First-principles data

We ran r2SCAN with HSE06 band edges on interstitial hydrogen (H_{i}) in LiVO2(TeO3) [#19] and found that its number of unpaired spins in charge state +1 is 0.00 and its number of unpaired spins in charge state 0 is 1.
When tungsten incorporated on the tantalum sublattice (W_{Ta}) in TlTaS3 [#62] is calculated with r2SCAN with HSE06 band edges, the number of unpaired spins in charge state +1 is 0.00, the number of unpaired spins in charge state 0 is 1 and the number of unpaired spins in charge state -1 is 0.00.
When Nb vacancy in Cu3NbSe2S2 [Cmm2] is calculated with r2SCAN with HSE06 band edges, the number of unpaired spins in charge state +1 is 0.00, the number of unpaired spins in charge state 0 is 1, the number of unpaired spins in charge state -1 is 2 and the number of unpaired spins in charge state -2 is 3.
We ran r2SCAN with HSE06 band edges on cobalt incorporated on the hafnium sublattice (Co_{Hf}) in ordered Hf0.75Zr0.25O2 [#121] (Wyckoff 4d, x = 0, y = 0.5, z = 0.25) (remark: further charges may be stable) and found that its number of unpaired spins in charge state +3 is 2, its number of unpaired spins in charge state +2 is 1, its number of unpaired spins in charge state 0 is 5, its number of unpaired spins in charge state -1 is 4, its number of unpaired spins in charge state -2 is 3 and its number of unpaired spins in charge state -3 is 2.
When a carbon vacancy (V_{C}) in CaC2 [#139] is calculated with r2SCAN with HSE06 band edges, the number of unpaired spins in charge state +1 is 1 and the number of unpaired spins in charge state 0 is 2.
When aluminum incorporated on the germanium sublattice (Al_{Ge}) in ordered Sn0.5Ge0.5O2 [#65] is calculated with r2SCAN with HSE06 band edges (remark: further charges may be stable), the number of unpaired spins in charge state 0 is 1 and the number of unpaired spins in charge state -1 is 0.00.
We ran r2SCAN+rVV10 with HSE06 band edges on lead incorporated on the thallium sublattice (Pb_{Tl}) in Tl3VSe4 [#217] and found that its number of unpaired spins in charge state +1 is 0.00, its number of unpaired spins in charge state 0 is 1 and its number of unpaired spins in charge state -1 is 2.
When lithium incorporated on the calcium sublattice (Li_{Ca}) in CaMg3SiN4 [#88] is calculated with r2SCAN with HSE06 band edges (remark: further charges may be stable), the number of unpaired spins in charge state 0 is 1 and the number of unpaired spins in charge state -1 is 0.00.
When vanadium incorporated on the zinc sublattice in ordered Hg0.25Zn0.75Te [#31] (Wyckoff position 2a (0, 0.83, 0.5)) is calculated with r2SCAN+rVV10 with HSE06 band edges (remark: further charges may be stable), the number of unpaired spins in charge state +1 is 2 and the number of unpaired spins in charge state 0 is 3.
We ran r2SCAN with HSE06 band edges on chlorine incorporated on the sulfur sublattice (Cl_{S}) in hexagonal β-CuSCN and found that its number of unpaired spins in charge state 0 is 1 and its number of unpaired spins in charge state -1 is 0.00.
When As vacancy in SrCa8As6 [R-3] is calculated with r2SCAN+rVV10 with HSE06 band edges (remark: further charges may be stable), the number of unpaired spins in charge state +2 is 1 and the number of unpaired spins in charge state +1 is 0.00.
When nitrogen incorporated on the sulfur sublattice (N_{S}) in Dy2OS2 [#14] (Wyckoff position 4e at (0.42, 0.22, 0.47)) is calculated with r2SCAN with HSE06 band edges, the number of unpaired spins in charge state +3 is 0.00, the number of unpaired spins in charge state +2 is 1, the number of unpaired spins in charge state +1 is 0.00 and the number of unpaired spins in charge state -1 is 0.00.
When interstitial aluminum (Al_{i}) in beta-Si3N4 is calculated with r2SCAN with HSE06 band edges (remark: further charges may be stable), the number of unpaired spins in charge state +3 is 0.00, the number of unpaired spins in charge state +2 is 1, the number of unpaired spins in charge state +1 is 0.00, the number of unpaired spins in charge state 0 is 1, the number of unpaired spins in charge state -2 is 1 and the number of unpaired spins in charge state -3 is 0.00.
When cobalt incorporated on the scandium sublattice (Co_{Sc}) in spinel CdSc2Se4 is calculated with r2SCAN+rVV10 with HSE06 band edges, the number of unpaired spins in charge state 0 is 0.00 and the number of unpaired spins in charge state -1 is 3.
When an iron vacancy (V_{Fe}) in FeSbSe [#14] is calculated with r2SCAN with HSE06 band edges, the number of unpaired spins in charge state +1 is 1.
We ran r2SCAN with HSE06 band edges on niobium on the scandium site (Nb_{Sc}) in ScNbO4 [#30] and found that its number of unpaired spins in charge state +2 is 0.00, its number of unpaired spins in charge state +1 is 1, its number of unpaired spins in charge state 0 is 2, its number of unpaired spins in charge state -1 is 1 and its number of unpaired spins in charge state -2 is 0.00.
When beryllium incorporated on the aluminum sublattice (Be_{Al}) in α-Al2O3 [#167] is calculated with r2SCAN with HSE06 band edges, the number of unpaired spins in charge state +3 is 0.00, the number of unpaired spins in charge state 0 is 1 and the number of unpaired spins in charge state -1 is 0.00.
We ran r2SCAN+rVV10 with HSE06 band edges on a sulfur vacancy (V_{S}) in ordered WSe0.5S1.5 [#6] (1b site (0.33, 0.5, 0.24)) and found that its number of unpaired spins in charge state 0 is 0.00 and its number of unpaired spins in charge state -1 is 1.
We ran r2SCAN with HSE06 band edges on F on O's site in RbTiO(PO4) [Pna21] (site 4a at 0.22 0.55 0.68) and found that its number of unpaired spins in charge state +1 is 0.00 and its number of unpaired spins in charge state 0 is 1.
We ran r2SCAN with HSE06 band edges on silicon incorporated on the nitrogen sublattice (Si_{N}) in Ca4PdN2 [#63] and found that its number of unpaired spins in charge state +2 is 1 and its number of unpaired spins in charge state -1 is 0.00.
We ran r2SCAN with HSE06 band edges on nitrogen incorporated on the oxygen sublattice (N_{O}) in cubic SnO2 [#205] (remark: further charges may be stable) and found that its number of unpaired spins in charge state +3 is 0.00, its number of unpaired spins in charge state +1 is 0.00 and its number of unpaired spins in charge state 0 is 1.
We ran r2SCAN with HSE06 band edges on a fluorine vacancy (V_{F}) in Ba3HfF10 [#63] (Wyckoff site 8f, x = 0, y = 0.4, z = 0.04) and found that its number of unpaired spins in charge state +1 is 0.00 and its number of unpaired spins in charge state 0 is 1.
When F on S's site in Mg5SeS4 [I4/mmm] (site 4e at 0 0 0.1) is calculated with r2SCAN with HSE06 band edges, the number of unpaired spins in charge state +1 is 0.00 and the number of unpaired spins in charge state 0 is 1.
We ran r2SCAN with HSE06 band edges on cobalt incorporated on the lithium sublattice (Co_{Li}) in LiCa7Ge3H3 [#62] (remark: further charges may be stable) and found that its number of unpaired spins in charge state 0 is 2 and its number of unpaired spins in charge state -1 is 1.